Calculated properties

Hf3P4 (space group Pm) / r2SCAN+rVV10 / V/N 17.3 Å3/atom
P63/mmc Ti(0001) on C2/m CuAl(001) / r2SCAN+rVV10 / work of separation (WoS) 3.62 J m⁻² / minimum distance across the interface d_min 2.59 Å / Φ(Ti) − Φ(CuAl) 0.605 eV
BaRhIrSn2 (space group P4/nmm) / HSE06 / theoretical energy gap 0.00 eV
KPu2RhS4 (space group Cmcm, orthorhombic) / r2SCAN / net spin moment 0.00 μ_B/atom
BaBiO2Cl (space group Cmcm) / r2SCAN / electron density-of-states effective mass 2.0 m_0 / effective density of states in the conduction band at 300 K 7e+19 per cm³ / CB1–CB2 separation 0.50 eV / mh* 2.8 m_0 / mdh* 5.8 m_0 / valence-band effective DOS at 300 K 3.5e+20 per cm³
Ag2MgGeTe4 (space group I-4), temperature: 300 / Boltzmann equation in r2SCAN+rVV10 / average lattice thermal conductivity at 300 K from the Boltzmann transport equation with r2SCAN 0.89 W/mK / lowest directional κL at 300 K (r2SCAN, phonon BTE) 0.81 W/mK / anisotropy factor κ_lat(max)/κ_lat(min) at T = 300 K from the BTE with the r2SCAN meta-GGA 1.13 / mean relative spectral width of the phonon modes at 300 K from Boltzmann transport theory at the r²SCAN level 4.27 % / fractional contribution of intermode tunnelling to κph at T = 300 K from the phonon Boltzmann equation in r2SCAN 9.61 %
F4Zr(001) (space group P21/c, monoclinic), 11.5 Å slab / sX-LDA / theoretical minimum vertical band gap 7.162 eV
YWN3 (space group C2/c), W vacancy / r2SCAN with HSE06 band edges (remark: further charges may be stable) / (3+/2+) defect level above the top of the valence band 0.54 eV / (3+/2+) defect level below the bottom of the conduction band 2.84 eV / (2+/0) defect level above the top of the valence band 1.55 eV / (2+/0) defect level below the bottom of the conduction band 1.83 eV / (0/−) defect level above the top of the valence band 2.53 eV / (0/−) defect level below the bottom of the conduction band 0.84 eV
ordered Rb0.5K1.5CuAs (space group Pm, monoclinic), neutral H interstitial (H(i)), simulation box of 32 atoms / r2SCAN / displacement d_max of the most displaced host atom 0.226 Å
BSc3Tl (space group Pm-3m, cubic) / r2SCAN / theoretical energy gap 0.00 eV
DyFeO3 (space group Pnma, orthorhombic) / r2SCAN+U / highest spin magnetic moment μ_spin in any atom-centred sphere with 4f moments left out 3.93 μB / avg. spin splitting (VBM − 1 eV to VBM) 0.018 eV / avg. spin splitting (CBM to CBM + 1 eV) 0.006 eV / min E(other magnetic orders) − min E(altermagnetic orders) 28 meV per magnetic atom
Cs2FeO4 (space group Pnma) / r2SCAN+U shifted to the HSE06 gap / refractive index n (λ → ∞) 1.88 / electronic part of the relative permittivity (εel) 3.52 / refractive index at a wavelength of 589 nm 1.95 / Δn(λ → ∞) 0.016 / optical birefringence at 589 nm 0.018 / νd 15
CsGdSTe (space group P-6m2, hexagonal) / r2SCAN+rVV10 / Gd–S nearest-neighbor distance 2.83 Å / Gd–Te nearest-neighbor distance 3.09 Å / Cs–S nearest-neighbor distance 3.52 Å / Cs–Te nearest-neighbor distance 3.72 Å
Li5Ga2SbSe8 (space group P-42m), (101) surface / r2SCAN+rVV10 / surface formation energy 0.68 J m⁻²
BeTe (space group R-3m, rhombohedral) / r2SCAN shifted to the HSE06 gap + spin-orbit coupling / theoretical excess of the optical onset over the energy gap 1.38 eV / energy at which direct absorption first reaches 10 per micrometre 4.35 eV / direct contribution to the absorption coefficient at 589 nm 0.00 per μm / ideal solar cell efficiency η (thickness L = 0.5 μm, direct absorption) 0.6 %
kyawthuite (BiSbO4) (space group C2/c), F on O's site, site 8f at 0.1 0.09 0.96, in the growth that favours it most / r2SCAN with HSE06 band edges / formation energy E_f of the defect with charge +1 for a Fermi level at the top of the valence band -2.30 eV / formation energy E_f of the defect with charge -1 for a Fermi level at the top of the valence band 5.21 eV
zinc-blende CdTe (space group F-43m), Ag on Cd's site next to Cl on Te's site / r2SCAN / Eb for Ag(Cd)′ + Cl(Te)^{•} -> (Ag(Cd)–Cl(Te))^{×} (isolated defects minus complex) 0.49 eV
double perovskite Ba2YSbO6 (space group Fm-3m) / r2SCAN / energy above the convex hull 0.0 meV/atom / cohesive energy Ec 5.73 eV per atom / theoretical density 6.44 g/cc / heat of formation with spin-orbit effects included -2.949 eV per atom
BaCl6Pt (space group C2/c, monoclinic), Ba vacancy (V(Ba)) / r2SCAN+rVV10 with HSE06 band edges / FWHM at 300 K of the luminescence from electron capture by a centre of charge -1 0.35 eV
BaCa2F7 (space group C2/m, monoclinic) / r2SCAN / shear modulus 33.4 GPa / E 85.6 GPa / Poisson ratio (ν) 0.28 / theoretical density 4.09 g/cc / bulk modulus (K) 65.3 GPa / A^U 0.24
RhPt2Cu8 (space group C2/m) / r2SCAN / average interband ε₂ between 800 and 2500 nm 49
O2RbSb(010) (space group C2/c, monoclinic), Rb-terminated, with Sb beneath / r2SCAN / offset of occupied surface levels above the VB edge 0.12 eV / isotropic surface stress f (tensile positive) 0.6 N/m
B4Li6O12Zn3 (space group P-1, triclinic) / r2SCAN / elastic constant C45 0.5 GPa / elastic constant C46 -2.9 GPa / elastic constant C56 -22.0 GPa
scheelite GeHfO4 / revPBE+D3 / orientation-averaged shear modulus G 92.1 GPa / E_iso 242 GPa / ν (polycrystalline) 0.313 / C11 405 GPa / C12 164 GPa / C13 128 GPa